First-principles data

With r²SCAN and r²SCAN+rVV10, we obtain for Zn(NH3)CO3 (Pna2_1, no. 33) (remark: signs depend on the cell's orientation) an ions' part of the Pockels coefficient (r42) of -1.61 pm/V, an ions' part of the Pockels coefficient (r33) of -1.61 pm/V, an ions' part of the Pockels coefficient (r23) of -0.55 pm/V, an ions' part of the Pockels coefficient (r13) of 0.13 pm/V and an ions' part of the Pockels coefficient (r51) of -0.40 pm/V.
With r²SCAN+D3(BJ), we obtain for S2Se4SnTa2 (P3m1, no. 156) a density of states within about 0.2 eV of the Fermi level of 0.527 states/eV per atom.
With r²SCAN+rVV10, we obtain for AuInSe2 (gold indium selenide) (Ibam, no. 72) a bulk modulus of 27 GPa.
With EAM (force field), we obtain for WTa3Co7Cu (P3m1) a lowest optical phonon at the zone centre (negative if imaginary) of 55.56 cm⁻¹.